Simulation summary

With PBE, we obtain for Sm7V6Al7 [P-3m1] a unit cell volume (20 atoms) of 426.2 Å³. With PBE, we obtain for IrAgCu₂ intermetallic [No. 10] a unit cell volume (4 atoms) of 56.69 Å³ and a volume per atom of 14.17 Å³. With r2SCAN, we obtain for strontium gold indium silicide (Sr₂Au₄InSi₃) [No. 115] a unit cell volume (Z = 1) of 210.7 Å³ and a volume per atom of 21.07 Å³. With r²SCAN+rVV10, we obtain for palladium scandium aluminum telluride (PdScAlTe₅) [No. 129] a unit cell volume of 420.8 Å³ and a number of formula units Z of 2. Calculations on lithium oxide (Li₂O) [No. 225] with optB86b-vdW yield a unit cell volume of 97.56 Å³ and a number of atoms in the cell of 12. Calculations on Y2HfO5 [C2/c] with r2SCAN yield a unit cell volume (32 atoms) of 451.5 Å³. Calculations on SrH₄As₂O₈ [No. 2] with PBE yield a unit cell volume (Z = 2) of 371.4 Å³. Calculations on Te₂MoO₉ [No. 65] with PET-MAD-S 1.6 (machine-learned potential) yield a unit cell volume of 351.6 Å³, a number of atoms in the cell of 24 and a volume per atom of 14.65 Å³. Calculations on AuAgGa₄ intermetallic [No. 31] with PET-OMAD-S (machine-learned potential) (remark: doubtful: it relaxed to a cell whose proportions differ from the given one's by over 8%) yield a unit cell volume (Z = 2) of 208.6 Å³. With r2SCAN, we obtain for NaGeTaO₅ [No. 15] a unit cell volume (Z = 4) of 411.2 Å³. With r²SCAN+SOC, we obtain for RhPtAl₂ intermetallic [No. 47] a unit cell volume (Z = 1) of 55.16 Å³ and a volume per atom of 13.79 Å³. Calculations on W₃NbGeSi₇ [No. 99] with PET-MAD-S 1.6 (machine-learned potential) yield a unit cell volume of 165.5 Å³, a number of atoms in the cell of 12 and a volume per atom of 13.79 Å³. Calculations on manganese cobalt zirconium silicide (MnCoZrSi₂) [No. 119] with r2SCAN (remark: doubtful) yield a unit cell volume of 143.7 Å³ and a number of formula units Z of 2. With PBE, we obtain for Ag₇Mg intermetallic [No. 187] a unit cell volume of 144.1 Å³, a number of formula units Z of 1 and a volume per atom of 18.01 Å³. Calculations on CaPb₂TeO₆ [No. 14] with r2SCAN yield a unit cell volume (Z = 2) of 287.4 Å³ and a volume per atom of 14.37 Å³. Calculations on lanthanum iridium oxide (La₄Ir₆O₁₉) [No. 197] with PBEsol yield a unit cell volume (Z = 2) of 729.1 Å³. With r2SCAN, we obtain for La2Pd2Si3 [Cmcm] a unit cell volume (28 atoms) of 564.8 Å³. Calculations on Sc₅ZnAl₄ intermetallic [No. 123] with r2SCAN yield a unit cell volume (Z = 1) of 190.4 Å³. With PET-MAD-S 1.6 (machine-learned potential), we obtain for TlGeGaF₆ [No. 143] a unit cell volume (9 atoms) of 153.6 Å³ and a volume per atom of 17.06 Å³. Calculations on uranium silver antimonide (UAgSb₂) [No. 129] with PBEsol yield a unit cell volume (8 atoms) of 184.5 Å³ and a volume per atom of 23.06 Å³. With PBE, we obtain for Ta3Nb2Ru5 [P2/m] a unit cell volume of 159.8 Å³ and a number of formula units Z of 1. With rVV10, we obtain for ordered In₀.₅Ga₀.₅S [No. 186] a unit cell volume (8 atoms) of 198.7 Å³. With HSEsol, we obtain for PtTe2 [P-3m1] a unit cell volume of 72.51 Å³, a number of formula units Z of 1 and a volume per atom of 24.17 Å³. Calculations on Sb4AlN5 [I-4m2] with PBEsol yield a unit cell volume (20 atoms) of 325.4 Å³. With LDA, we obtain for CaZn3O4 [R3m] a unit cell volume (hexagonal axes, Z = 3) of 304.2 Å³. Calculations on MgTiAg₄ intermetallic [No. 65] with LDA yield a unit cell volume of 193.4 Å³ and a number of atoms in the cell of 12. With r2SCAN, we obtain for Ti₆C₅N [No. 12] a unit cell volume (24 atoms) of 241.2 Å³. Calculations on hafnium sulfide (HfS₃) [No. 11] with r²SCAN+D3(BJ) yield a unit cell volume (8 atoms) of 161.8 Å³. Calculations on LaAsTe [No. 62] with PBEsol yield a unit cell volume (12 atoms) of 329.6 Å³. Calculations on HfFe6Ga6 [C2/m] with r2SCAN yield a unit cell volume of 717.6 Å³ and a number of formula units Z of 4. Calculations on indium gallium aluminum antimonide (In₂Ga₂AlSb₅) [No. 21] with PET-OMAD-S (machine-learned potential) yield a unit cell volume of 1239 Å³ and a number of formula units Z of 4. With HSE06+D3(BJ), we obtain for AgSb₂Cl₁₂ [No. 2] a unit cell volume (Z = 1) of 384.4 Å³.